compound & space group & theory & energy above hull [meV/atom] & cohesive energy [eV/atom] & states at Fermi level [per eV per atom] & unenhanced Sommerfeld coefficient [mJ/(mol K²)] & density [g/cm³] & formation energy with spin-orbit coupling [eV/atom] \\
\hline
Ag3Au12Zn & P4/mmm & DFT (r2SCAN) & 6 & 3.27 & 0.27 & 10.2 & 16.58 & -0.077 \\